{"formula": "Cu₂InFeSe₄ (100) surface", "sg": "I-42m, no. 121", "case": "11.3 Å film", "xc": "HSE06", "maximum local spin moment [μB]": 3.813}
{"formula": "VCoSi", "sg": "R-3m", "case": "(11-20) surface, 5.6 Å film", "xc": "r²SCAN+rVV10", "maximum local spin moment [μB]": 2.058}
{"formula": "MgZrTiO₅", "sg": "Cmc2₁, no. 36", "case": "Nb atom occupying a Ti lattice site, 1 in 6", "xc": "r²SCAN", "remark": "doubtful", "maximum local spin moment [μB]": 0.225}
{"formula": "CaZnAsH", "sg": "R-3m, no. 166", "case": "neutral native Ca interstitial, 56-atom cell", "xc": "TM", "maximum local spin moment [μB]": 0.001}